First-principles data

| compound | space group | system | functional | remark | result |
|---|---|---|---|---|---|
| Zr<sub>2</sub>Zn<sub>3</sub>Al | R-3m | (0001)-oriented surface | r²SCAN | on the Zr side of (0001), next to Zr | barrier to splitting gaseous CH4 in r2SCAN 0.763 eV; barrier to splitting adsorbed CH4 in r2SCAN 1.02 eV; transition-state energy for splitting CH4 in r2SCAN 0.76 eV |
| La<sub>3</sub>RuGe<sub>3</sub> | Cmcm | (021)-oriented surface | r²SCAN | on the LaRu side of (021), next to La and Ru | barrier to splitting gaseous CH4 in r2SCAN 0.491 eV; barrier to splitting adsorbed CH4 in r2SCAN 0.66 eV; transition-state energy for splitting CH4 in r2SCAN 0.49 eV; energy of CH4's fragments side by side in r2SCAN -0.29 eV |